At the r2SCAN level, N migration by the interstitial mechanism in GaSb (zinc-blende, charge -1) (remark: r2SCAN's barrier changed by -0.35 eV from the smaller supercell to the larger, so it may not be converged in the cell's size; The final single points moved r2SCAN's barrier by +0.31 eV, so it depends on the k-points, or on which electronic state a run finds) shows a migration barrier (in all three dimensions) of 1.14 eV.
At the CCSD(T) embedded in RPA+ level, interstitial germanium diffusion in bixbyite In₂O₃ (q=+2) (remark: this method missed its lab check) shows a migration barrier (in all three dimensions) of 0.88 eV.
According to r²SCAN+rVV10 on a learned potential's paths, interstitial oxygen diffusion in Ba₃BiO (Pm3̄m) (path: the easiest) has a migration barrier of 0.66 eV.
At the HSE06 level, interstitial zirconium diffusion in diamond-cubic Si (q=+1, unpaired electrons: 3) (remark: If the spin changes on the way, to 1 unpaired electrons, the barrier in r2SCAN could be as low as 2.15 eV; If the spin changes on the way, to 1 unpaired electrons, the barrier in HSE06 could be as low as 2.20 eV) shows a migration barrier (in all three dimensions) of 2.64 eV.
According to HSE06 on a learned potential's paths, interstitial lanthanum diffusion in trilayer nickelate La₄Ni₃O₈ (ion charge: 3, path: the easiest) has a migration barrier of 3.97 eV.
According to HSE06, Be migration by the interstitial mechanism in InGaZnO4 (P2/m) (ordered crystalline, charge +2) has a migration barrier (along [0 1 0]) of 1.09 eV.
At the r2SCAN level, interstitial cobalt diffusion in rutile GeO₂ (q=+2, unpaired electrons: 1) (remark: By the program's test, r2SCAN's top is a crossing of two electronic states, and not a smooth saddle; If the spin changes on the way, to 3 unpaired electrons, the barrier in r2SCAN could be as low as 0.66 eV; If the spin changes on the way, to 3 unpaired electrons, the barrier in HSE06 could be as low as 0.41 eV) shows a migration barrier (along [0 0 1]) of 1.38 eV and a upper bound on the migration barrier (in all three dimensions) of 2.30 eV.
At the r2SCAN level, interstitial helium diffusion in bcc Ta shows a migration barrier (in all three dimensions) of 0.10 eV.